DFT-r2SCAN run on Nb3Si2 in P4/mbm finished: constant-volume heat capacity at 50 K = 17.0 J/(mol K), constant-volume heat capacity at 100 K = 54.5 J/(mol K), constant-volume heat capacity at 200 K = 94.5 J/(mol K), constant-volume heat capacity at 298 K = 109.0 J/(mol K), constant-volume heat capacity at 600 K = 120.5 J/(mol K), constant-volume heat capacity at 1000 K = 123.0 J/(mol K)